Calculated properties

r²SCAN run on tetragonal Co2BaB2 in I4/mmm, No. 139 finished: mean interband ε2 from 800 to 2500 nm = 16
r²SCAN run on hexagonal MoN2 in P-6m2, No. 187, T/K = 300 finished: cubic forces at classical thermal displacements percent of harmonic = 10, four phonon percent of heat carrying phonons scattering = 1, tunnelling percent of conductivity = 0.00
r²SCAN run on hexagonal Co6TiP4 in P-6m2, No. 187 finished: volume = 11.1 Å³ per atom
r²SCAN run on Mg6Pd5In in Immm finished: elastic constant (C44) = 60.4 GPa, elastic constant (C55) = 16.7 GPa, elastic constant (C66) = 60.2 GPa
r²SCAN + spin-orbit coupling run on monoclinic RhCo5 in C2/m, No. 12 finished: magnetic anisotropy constant = 0.14 MJ/m³, magnetic anisotropy energy = 0.013 meV per magnetic atom, magnetic anisotropy field = 0.20 T, magnetic hardness parameter = 0.24, bound on the energy product = 256 kJ/m³, spin magnetisation = 1.80 T
r²SCAN shifted to the HSE06 gap run on monoclinic FePTe in P21/c, No. 14 finished: refractive index at long wavelengths = 4.06, electronic permittivity = 16.5, refractive index at 589 nm = 5.23, birefringence at long wavelengths = 0.193, birefringence at 589 nm = 0.516, onset of direct absorption at 1 per μm = 1.94 eV
r²SCAN shifted to the HSE06 gap run on Aurivillius-phase Ti3Bi2La2O12 finished: refractive index at 589 nm (across c) = 2.38, refractive index at 589 nm (along c) = 2.35
r²SCAN run on tetragonal TiCdLiNaO4 in I-4, No. 82, -1.5% biaxial strain parallel to (001) finished: lowest optical phonon at the zone centre (negative if imaginary) = 136.5 cm⁻¹, mean electronic relative permittivity = 3.372, long-wavelength refractive index (mean over directions) = 1.836, birefringence (extraordinary less ordinary index) = 0.072
r²SCAN+rVV10 run on triclinic N8O16IrAs7F48 in P-1, No. 2 finished: bulk modulus = 21 GPa
r²SCAN run on tetragonal Ga3Co2Ti3 in P-4m2, No. 115 finished: largest atomic moment = 1.03 μB, magnetisation = 0.11 T, size of the spin polarisation at Fermi level = 53 %
r²SCAN+U+rVV10 run on CsCaTiCl6 in C2 finished: energy above hull = 51 meV/atom, density = 2.41 g/cm³
r²SCAN run on rhombohedral Sr2BN2I in R-3m, No. 166 finished: mean electron mass = 0.40 electron masses
r²SCAN run on ZrF4 in P21/c finished: nearest neighbours (Zr–F) = 2.04 Å
mTASK run on rhombohedral AuK2Cs3As2 in R-3m, No. 166 finished: calculated smallest direct gap = 2.621 eV
HSE06 + spin-orbit coupling run on monoclinic AuS in C2/m, No. 12 finished: undoped conductivity over relaxation time (600 K) = 0.00063 ×10¹⁸ per Ω m s, undoped conductivity over relaxation time (900 K) = 0.029 ×10¹⁸ per Ω m s
r²SCAN run on tetragonal CdBaPF in P4/nmm, No. 129 finished: distance to the next valence band = 0.00 eV
r²SCAN run on monoclinic KC3ON4H in P21/c, No. 14 finished: energy of formation = -0.47 eV per atom
r²SCAN+rVV10 run on orthorhombic PdCs2ICl3 in Amm2, No. 38 finished: energy above hull = 28 meV/atom, cohesive energy = 3.18 eV/atom, density = 3.78 g/cm³, formation energy with spin-orbit coupling = -1.545 eV/atom
N12 run on rhombohedral In7P5Sb2 in R3m, No. 160, neutral In vacancy (site 2 of 7), supercell size: 42 atoms (remark: doubtful: the moment doesn't fit the electron count, so bands are partly filled on this k-mesh) finished: net spin moment of the cell = 1.859 μB, largest spin moment on one atom = 0.223 μB
r²SCAN run on monoclinic PdCaBa in P21/c, No. 14 finished: density = 4.61 g/cm³, energy above competing phases = 56 meV/atom, cohesive energy = 3.19 eV/atom, states at Fermi level = 0.52 per eV per atom
r²SCAN+rVV10 run on orthorhombic Hg2CdS3 in Imm2, No. 44 finished: calculated band gap = 0.32 eV
HSE run on orthorhombic Hg3Pb2S4Se in Imm2, No. 44 finished: energy of formation = -0.25 eV per atom
r²SCAN+rVV10 with HSE06 band edges run on orthorhombic In2SrS4 in Fddd, No. 70, Ni substitutional on In, 32h position, fractional coordinates 0.09, 0, 0.95, optimal growth conditions for forming this defect (remark: further charges may be stable) finished: formation energy with Fermi level at valence band top (charge +3) = 1.89 eV, formation energy with Fermi level at valence band top (charge +2) = 0.99 eV, formation energy with Fermi level at valence band top (charge +1) = 0.94 eV, formation energy with Fermi level at valence band top (charge 0) = 1.33 eV, formation energy with Fermi level at valence band top (charge -1) = 2.71 eV, formation energy with Fermi level at valence band top (charge -2) = 6.02 eV
HSE run on tetragonal Bi2RhCa in P4/nmm, No. 129, (100) facet, 6.8 Å slab (remark: doubtful: it includes the strain energy of another functional's geometry) finished: surface energy = 0.67 J/m²
r²SCAN run on rhombohedral Os2FeBa4O12 in R-3m, No. 166 finished: volume = 13.6 Å³ per atom
r²SCAN run on bradaczekite (NaCu4As3O12) finished: elastic constant (C11) = 149 GPa, elastic constant (C12) = 73.0 GPa, elastic constant (C13) = 56.4 GPa, elastic constant (C22) = 262 GPa, elastic constant (C23) = 64.6 GPa, elastic constant (C33) = 100 GPa
vdW-DF3-opt1 run on orthorhombic WAgCuS4 in I222, No. 23 finished: energy of formation = -0.46 eV per atom
r²SCAN+rVV10 run on monoclinic BiLa6As5 in C2/m, No. 12 finished: permittivity at 633 nm (ε1) = 8.2, permittivity at 633 nm (ε2) = 8.4
HSE run on h-BN in P63/mmc, No. 194, complex formed by B on the N site and a Be substitutional on B (remark: B_N–Be_B(+1) may not be converged; B_N(+1) may not be converged) finished: binding energy (positive if they attract) (B_N(+1) + Be_B(0) → B_N–Be_B(+1)) = 3.46 eV
r²SCAN run on monoclinic Mo2CuSbO8 in C2/c, No. 15 finished: bulk modulus = 75 GPa
r²SCAN+rVV10 run on Ba6As2ON in P21/c finished: nearest neighbours (Ba–N) = 2.70 Å, nearest neighbours (Ba–O) = 2.72 Å, nearest neighbours (Ba–As) = 3.30 Å
r²SCAN+rVV10 and r²SCAN run on triclinic SnAu2BaSeS3 in P1, No. 1 (remark: signs depend on the cell's orientation) finished: piezoelectric strain coefficient (d31) = 0.4 pC/N, piezoelectric strain coefficient (d32) = 0.7 pC/N, piezoelectric strain coefficient (d33) = -1.2 pC/N, piezoelectric strain coefficient (d34) = 1.3 pC/N, piezoelectric strain coefficient (d35) = -0.6 pC/N, piezoelectric strain coefficient (d36) = 4.7 pC/N